Crystal  Space group  Theory  Remark  Result
PdNiGe$_2$  P2$_1$/m  DFT (PBEsol)  -  cell volume 116.1 Å³; number of atoms in the cell 8; volume per atom 14.51 Å³
ZnPd$_2$Cu  Fm$\bar{3}$m  DFT (PBEsol)  -  volume of the conventional unit cell 212.5 Å³; number of formula units Z 4
AlTlBi$_2$  I$\bar{4}$2d  HSE06 hybrid DFT  -  cell volume V (Z = 4) 577.5 Å³; volume per atom 36.09 Å³
La$_4$NiIn$_3$  Pmm2  r2SCAN meta-GGA  -  volume of the conventional unit cell 243.0 Å³; number of atoms in the cell 8
Ti$_2$Ni  I4/mmm  PET-OMat-S (machine-learned potential)  -  unit cell volume (Z = 2) 87.81 Å³; volume per atom 14.64 Å³
AgBiSe$_2$  R3m  DFT (PBEsol)  -  unit cell volume (hexagonal axes, 12 atoms) 356.1 Å³
YCu$_2$Si$_2$  Fmmm  HSE06 hybrid DFT  -  unit cell volume (20 atoms) 314.9 Å³
Ta5W  Cmmm  PET-OMat-S (machine-learned potential)  -  volume of the conventional unit cell 214.4 Å³; number of atoms in the cell 12
Ba$_3$CaLaFe$_5$O$_{13}$  P4/mmm  r2SCAN+U  -  cell volume 610.9 Å³; number of atoms in the cell 46; volume per atom 13.28 Å³
inverse spinel MgIn$_2$S$_4$  Imma  RPBE  -  volume of the unit cell 658.8 Å³; number of formula units Z 4; volume per atom 23.53 Å³
MgZn$_2$O$_3$  P3m1  DFT-LDA  -  cell volume V 137.3 Å³; number of atoms in the cell 12
ZrCrSi  Pnma  DFT (PBE)  -  cell volume V (12 atoms) 187.0 Å³
CuPb2  Fm-3m  r2SCAN+SOC  -  cell volume V 301.1 Å³; number of atoms in the cell 12
MgNi$_2$O$_3$  C2/c  MACE-MPA-0 (machine-learned potential)  not the ground state  unit cell volume (24 atoms) 231.3 Å³; volume per atom 9.639 Å³
C$_{14}$H$_8$CuN$_8$  Cc  r2SCAN+rVV10  -  conventional cell volume (Z = 4) 1332 Å³
CaPd4Si3  P4/mmm  r2SCAN meta-GGA  -  conventional cell volume (Z = 1) 132.1 Å³; volume per atom 16.51 Å³
Bi$_3$V$_3$N$_8$  Pm  DFT (PBE)  -  cell volume (Z = 1) 234.9 Å³
MnFe$_2$IrB$_2$  I4$_1$md  r2SCAN meta-GGA  -  unit cell volume 242.4 Å³; number of formula units Z 4; volume per atom 10.10 Å³
Mg3LiAu2  P-3m1  DFT (PBEsol)  -  conventional cell volume (6 atoms) 103.8 Å³
Na$_2$GeP$_2$  Ibam  r2SCAN meta-GGA  -  volume of the unit cell 462.0 Å³; number of formula units Z 4
SrCoGe2O6  C2/c  DFT (PBEsol)  -  unit cell volume (40 atoms) 494.8 Å³; volume per atom 12.37 Å³
In$_3$GaBAs$_5$  R3m  DFT (PBEsol)  -  volume of the conventional unit cell (hexagonal axes, 30 atoms) 725.1 Å³
Cs$_2$AgScCl$_6$  Fm$\bar{3}$m  DFT (PBE)  -  volume of the conventional unit cell (40 atoms) 1188 Å³
AgTeCl3F3  Fmm2  PET-MAD-S 1.6 (machine-learned potential)  -  unit cell volume (Z = 4) 815.8 Å³; volume per atom 25.50 Å³